Calculated properties

formula  symmetry  method  result
InAlTe2  R-3m  PET-MAD-S 1.6 (machine-learned potential)  cell volume V (hexagonal axes) 343.0 Å³; number of formula units Z 3
ZnZrO$_3$  R3c, No. 161  SevenNet-l3i5 (machine-learned potential)  unit cell volume (hexagonal axes, 30 atoms) 365.6 Å³; volume per atom 12.19 Å³
InAlPAs  R3m, No. 160  PBEsol  unit cell volume (hexagonal axes) 288.5 Å³; number of formula units Z 3; volume per atom 24.04 Å³
InGa3Sb3As  P3m1  PET-OMat-S (machine-learned potential)  cell volume V 240.9 Å³; number of formula units Z 1
Mg2Ir3Zn3  Amm2  r2SCAN  cell volume 237.8 Å³; number of atoms in the cell 16
Ra$_2$YBiO$_6$  Fm$\bar{3}$m, No. 225  r2SCAN  unit-cell volume 655.2 Å³; number of atoms in the cell 40; volume per atom 16.38 Å³
BaAlGaTe4  P-42m  HSE06  volume of the unit cell 499.8 Å³; number of atoms in the cell 14
AcRuTlH$_6$  P3m1, No. 156  r2SCAN  cell volume (Z = 1) 104.9 Å³